First-principles data

Q: What does HSE06 give for zirconium replacing erbium in Er₃NdS₆ (P2₁/m) (crystallographic site 2e, x/a = 0.68, y/b = 0.25, z/c = 0.0) (remark: further charges may be stable; 4f levels left out)?
A: The (0/+1) level relative to the valence band maximum is 1.76 eV and the (0/+1) level's depth below the conduction band minimum is 0.04 eV.

Q: What does HSE06 give for the oxygen vacancy neighboring the oxygen vacancy in alpha-quartz SiO₂?
A: The (−1/0) level relative to the valence band maximum is 7.33 eV and the (−1/0) level's depth below the conduction band minimum is 0.46 eV.

Task: estimate the HSE06 result for fluorine replacing sulfur in Hg₃Rb₂S₄ (Ibam).
Answer: (−1/+1) level relative to the valence band maximum 1.67 eV and (−1/+1) level's depth below the conduction band minimum 1.06 eV

Q: What does HSE06 give for oxygen replacing fluorine in CsSbF₄ (Pbam) (Wyckoff position 4h (0.16, 0.1, 0.5))?
A: The (−1/+1) level relative to the valence band maximum is 2.12 eV and the (−1/+1) level's depth below the conduction band minimum is 3.72 eV.

Q: What does HSE06 give for the aluminum vacancy in LaAlO₃ glass (mean value for the sites sampled) (remark: this method failed its lab check; a learned potential made the glass)?
A: The (−2/−1) level relative to the valence band maximum is 2.46 eV, the (−2/−1) level's depth below the conduction band minimum is 2.81 eV, the (−3/−2) level relative to the valence band maximum is 1.48 eV, the (−3/−2) level's depth below the conduction band minimum is 3.79 eV, the (−3/−1) level relative to the valence band maximum is 1.97 eV and the (−3/−1) level's depth below the conduction band minimum is 3.30 eV.

Task: estimate the HSE06 result for barium replacing hafnium neighboring tantalum replacing hafnium in monoclinic HfO₂ (remark: the host may rearrange around Ba_Hf–Ta_Hf(+1)).
Answer: (−1/+1) level relative to the valence band maximum 1.38 eV and (−1/+1) level's depth below the conduction band minimum 4.30 eV

Q: What does r2SCAN with HSE06 band edges give for nitrogen replacing oxygen in Bi₂NdO₄I (P4/mmm) (remark: 4f levels left out)?
A: The (−1/0) level relative to the valence band maximum is 0.99 eV and the (−1/0) level's depth below the conduction band minimum is 1.05 eV.

Q: What does r2SCAN+rVV10 with HSE06 band edges give for nitrogen replacing tellurium in CdAg₂SiTe₂Se₂ (C2)?
A: The (−1/0) level relative to the valence band maximum is 0.07 eV and the (−1/0) level's depth below the conduction band minimum is 1.26 eV.

Task: estimate the HSE06 result for O vacancy in NbSbO4 (Pna21) (site 4a at 0.08 0.7 0.44) (remark: further charges may be stable).
Answer: (+1/+2) level relative to the valence band maximum 3.00 eV, (+1/+2) level's depth below the conduction band minimum 0.73 eV, (0/+1) level relative to the valence band maximum 3.00 eV and (0/+1) level's depth below the conduction band minimum 0.72 eV

Q: What does HSE06 give for fluorine replacing oxygen in La₂Si₂O₇ glass (mean value for the sites sampled) (remark: this method failed its lab check; a learned potential made the glass; the carrier often lies away from the defect)?
A: The (0/+1) level relative to the valence band maximum is 5.03 eV, the (0/+1) level's depth below the conduction band minimum is 0.80 eV, the (−1/0) level relative to the valence band maximum is 4.51 eV, the (−1/0) level's depth below the conduction band minimum is 1.33 eV, the (−1/+1) level relative to the valence band maximum is 4.77 eV and the (−1/+1) level's depth below the conduction band minimum is 1.06 eV.

Q: What does DD-RSH-CAM give for the hydrogen interstitial in MoY₆O₁₂ (R3̄) (remark: further charges may be stable)?
A: The (0/+1) level relative to the valence band maximum is 3.46 eV and the (0/+1) level's depth below the conduction band minimum is 1.67 eV.

Task: estimate the r2SCAN with HSE06 band edges result for chromium replacing titanium in Ti₃O₃N₂ (Cmcm) (crystallographic site 8f, atomic coordinates (0, 0.14, 0.55)).
Answer: (+1/+2) level relative to the valence band maximum 0.64 eV, (+1/+2) level's depth below the conduction band minimum 2.10 eV, (0/+1) level relative to the valence band maximum 1.04 eV, (0/+1) level's depth below the conduction band minimum 1.69 eV, (−1/0) level relative to the valence band maximum 1.36 eV and (−1/0) level's depth below the conduction band minimum 1.37 eV

Task: estimate the HSE06 result for Mo vacancy in Mg3MoN4 (Pmn21) (remark: further charges may be stable).
Answer: (+2/+4) level relative to the valence band maximum 0.09 eV, (+2/+4) level's depth below the conduction band minimum 4.17 eV, (+1/+2) level relative to the valence band maximum 2.07 eV, (+1/+2) level's depth below the conduction band minimum 2.18 eV, (0/+1) level relative to the valence band maximum 2.65 eV and (0/+1) level's depth below the conduction band minimum 1.61 eV

Q: What does r2SCAN with HSE06 band edges give for the beryllium vacancy in BeGeN₂ (Pna2₁) (remark: further charges may be stable)?
A: The (+2/+3) level relative to the valence band maximum is 0.06 eV, the (+2/+3) level's depth below the conduction band minimum is 4.97 eV, the (+1/+2) level relative to the valence band maximum is 0.51 eV, the (+1/+2) level's depth below the conduction band minimum is 4.52 eV, the (0/+1) level relative to the valence band maximum is 0.87 eV and the (0/+1) level's depth below the conduction band minimum is 4.16 eV.

Q: What does r2SCAN with HSE06 band edges give for interstitial In in chalcopyrite CuInS2 (I-42d)?
A: The (0/+1) level relative to the valence band maximum is 1.18 eV and the (0/+1) level's depth below the conduction band minimum is 0.01 eV.

Task: estimate the HSE06 result for silicon replacing nitrogen in Hf₂ON₂ (I4/mmm).
Answer: (+2/+3) level relative to the valence band maximum 1.45 eV, (+2/+3) level's depth below the conduction band minimum 1.57 eV, (+1/+2) level relative to the valence band maximum 2.52 eV and (+1/+2) level's depth below the conduction band minimum 0.51 eV

Task: estimate the r2SCAN with HSE06 band edges result for interstitial H in La2MoO6 (I41/acd).
Answer: (0/+1) level relative to the valence band maximum 2.99 eV and (0/+1) level's depth below the conduction band minimum 1.01 eV

Task: estimate the r2SCAN result for germanium replacing aluminum neighboring yttrium replacing aluminum in 2H-AlN (remark: the host may rearrange around Ge_Al–Y_Al(-1)).
Answer: (−1/+1) level relative to the valence band maximum 3.99 eV

Q: What does HSE06 give for nitrogen replacing oxygen in GaAg₂BO₄ (I4̄)?
A: The (−1/0) level relative to the valence band maximum is 1.67 eV and the (−1/0) level's depth below the conduction band minimum is 0.41 eV.

Q: What does DD-RSH-CAM give for germanium on the aluminum site in Al₂ZnGeN₄ (I4̄2m)?
A: The (0/+1) level relative to the valence band maximum is 4.83 eV and the (0/+1) level's depth below the conduction band minimum is 0.05 eV.

Task: estimate the HSE06 result for the gallium vacancy in CuAu-I ordered GaInAs₂.
Answer: (0/+1) level relative to the valence band maximum 0.70 eV and (0/+1) level's depth below the conduction band minimum 0.00 eV

Q: What does DD-RSH-CAM give for the sulfur vacancy in Zn₃P₂S₈ (P4̄n2) (8i site at (0.03, 0.24, 0.37)) (remark: further charges may be stable)?
A: The (+1/+2) level relative to the valence band maximum is 0.71 eV, the (+1/+2) level's depth below the conduction band minimum is 3.35 eV, the (0/+1) level relative to the valence band maximum is 1.03 eV and the (0/+1) level's depth below the conduction band minimum is 3.03 eV.

Q: What does DD-RSH-CAM give for Sb on La's site in LaSbO4 (P21/c) (remark: further charges may be stable)?
A: The (0/+2) level relative to the valence band maximum is 3.12 eV and the (0/+2) level's depth below the conduction band minimum is 3.43 eV.

Task: estimate the r2SCAN with HSE06 band edges result for O vacancy in thortveitite-type Sc2Ge2O7 (C2/m) (site 2c at 0 0 0.5) (remark: further charges may be stable; The perfect crystal gains by a distortion that a defect or a carrier set off in another calculation, so it is probably unstable at 0 K, and these numbers are for the undistorted form).
Answer: (0/+2) level relative to the valence band maximum 3.03 eV and (0/+2) level's depth below the conduction band minimum 3.30 eV

Q: What does HSE06 give for O vacancy in beta-Ca2SiO4 (P21/c) (site 4e at 0.15 0.17 0.14)?
A: The (0/+2) level relative to the valence band maximum is 3.79 eV, the (0/+2) level's depth below the conduction band minimum is 2.86 eV, the (−1/0) level relative to the valence band maximum is 6.25 eV and the (−1/0) level's depth below the conduction band minimum is 0.39 eV.

Q: What does DD-RSH-CAM give for nitrogen replacing oxygen in HfNa₂Si₂O₇ (P1̄) (2i site at (0.22, 0.61, 0.83))?
A: The (−1/0) level relative to the valence band maximum is 4.10 eV and the (−1/0) level's depth below the conduction band minimum is 4.69 eV.

Task: estimate the HSE06 result for zirconium replacing yttrium in Ag₅YSr₂S₆ (C2/m) (remark: further charges may be stable).
Answer: (0/+1) level relative to the valence band maximum 1.67 eV and (0/+1) level's depth below the conduction band minimum 0.63 eV

Q: What does r2SCAN with HSE06 band edges give for N on S's site in chalcopyrite AgInS2 (I-42d)?
A: The (−1/0) level relative to the valence band maximum is 0.75 eV and the (−1/0) level's depth below the conduction band minimum is 0.72 eV.

Task: estimate the HSE06 result for the magnesium vacancy in Cd₄MgTe₅ (R3m) (remark: further charges may be stable).
Answer: (0/+2) level relative to the valence band maximum 0.42 eV, (0/+2) level's depth below the conduction band minimum 1.36 eV, (−2/0) level relative to the valence band maximum 0.58 eV and (−2/0) level's depth below the conduction band minimum 1.20 eV

Q: What does DD-RSH-CAM give for silicon on the nitrogen site in alpha-Si₃N₄ (on the 2a site, fractional coordinates 0, 0, 0.29) (remark: further charges may be stable)?
A: The (0/+1) level relative to the valence band maximum is 4.66 eV, the (0/+1) level's depth below the conduction band minimum is 2.63 eV, the (−1/0) level relative to the valence band maximum is 5.04 eV and the (−1/0) level's depth below the conduction band minimum is 2.26 eV.

Task: estimate the DD-RSH-CAM result for a scandium interstitial in ScYO₃ (P6₃cm) (remark: further charges may be stable).
Answer: (+2/+3) level relative to the valence band maximum 4.76 eV and (+2/+3) level's depth below the conduction band minimum 1.69 eV

Task: estimate the HSE06 result for carbon replacing arsenic neighboring oxygen replacing arsenic in cubic AlAs.
Answer: (−2/0) level relative to the valence band maximum 1.83 eV and (−2/0) level's depth below the conduction band minimum 0.26 eV